Computed values

DFT-LDA predicts that GeO3Zn ilmenite has a unit-cell volume (hexagonal axes) of 287.7 Å³ and a number of formula units Z of 6. rSCAN gives CGe3Si4 (P-43m) a unit-cell volume of 144.7 Å³ and a number of atoms in the cell of 8. HSE06 hybrid DFT predicts that Li3InP2 (Cmce) has a unit-cell volume of 865.9 Å³ and a number of atoms in the cell of 48. r²SCAN+U predicts that CoMnFe(PO4)3 (Pm) has a unit-cell volume (Z = 4) of 817.9 Å³. DFT (PBEsol) predicts that C4Si3Ti (P-4m2) has a unit-cell volume (Z = 1) of 87.85 Å³. r2SCAN meta-GGA predicts that wurtzite CuCl (P63mc) has a unit-cell volume (Z = 2) of 77.69 Å³ and a volume per atom of 19.42 Å³. HISS gives Ag2CdPbS3Te (Cm) a unit-cell volume (16 atoms) of 434.2 Å³. r2SCAN meta-GGA gives IrMoRu5W (Amm2) a unit-cell volume (16 atoms) of 226.1 Å³ and a volume per atom of 14.13 Å³. PET-MAD-S 1.6 (machine-learned potential) predicts that SSe2Sn4Te (P4mm) has a unit-cell volume (8 atoms) of 231.5 Å³. r2SCAN meta-GGA predicts that MgSb2Te4 (R-3m) has a unit-cell volume (hexagonal axes, 21 atoms) of 677.2 Å³ and a volume per atom of 32.25 Å³. PBE0 gives Mg2N3Ta (Cmc2_1) a unit-cell volume (24 atoms) of 315.8 Å³. r²SCAN+U gives F2MnO (P6/mmm) a unit-cell volume of 172.0 Å³ and a number of atoms in the cell of 12. r²SCAN+U gives CaV2O(PO4)2 (Pnma) a unit-cell volume (Z = 4) of 672.6 Å³ and a volume per atom of 12.01 Å³. DFT (PBEsol) predicts that Mg2S2SeZn (Cmc2_1) has a unit-cell volume of 540.5 Å³ and a number of atoms in the cell of 24. DFT (PBEsol) predicts that hexagonal Na3Sb (P6_3/mmc) has a unit-cell volume (8 atoms) of 230.3 Å³ and a volume per atom of 28.79 Å³. SCAN gives Ag3Au (Fm-3m) a unit-cell volume of 273.2 Å³ and a number of formula units Z of 4. DFT (PBE) gives P6Rh7Sc4 (Im-3m) a unit-cell volume (Z = 2) of 505.2 Å³. r²SCAN+rVV10 predicts that BiGe2La2 (Cmmm) has a unit-cell volume of 269.9 Å³ and a number of formula units Z of 2. DFT (PBEsol) gives TiNb5C3 (P31m) a unit-cell volume of 122.4 Å³ and a number of atoms in the cell of 9. DFT (PBEsol) gives Heusler GaHfNi2 a unit-cell volume of 215.3 Å³ and a number of formula units Z of 4. r2SCAN meta-GGA predicts that K7SbTe13Ti7 (R3) has a unit-cell volume (hexagonal axes) of 2545 Å³, a number of formula units Z of 3 and a volume per atom of 30.30 Å³. r2SCAN meta-GGA gives AuInSn (Amm2) a unit-cell volume of 586.6 Å³ and a number of formula units Z of 8. rev-vdW-DF2 predicts that I2OSe (Pmmn) has a unit-cell volume (Z = 2) of 238.6 Å³. r2SCAN meta-GGA predicts that hexagonal CrSi2 has a unit-cell volume of 104.3 Å³ and a number of formula units Z of 3.